Calculated properties

crystal  space group  functional  result
R8 Si  R-3  PET-OMat-S (machine-learned potential)  conventional cell volume (hexagonal axes) 437.9 Å³; number of atoms in the cell 24
KRbU2O6  Fm-3m  r²SCAN  unit cell volume 643.0 Å³; number of formula units Z 4
BaNiZn  P63/mmc  r²SCAN  cell volume V (6 atoms) 147.8 Å³; volume per atom 24.63 Å³
Al2PSb  Cm  OFR2  cell volume 389.8 Å³; number of formula units Z 4; volume per atom 24.36 Å³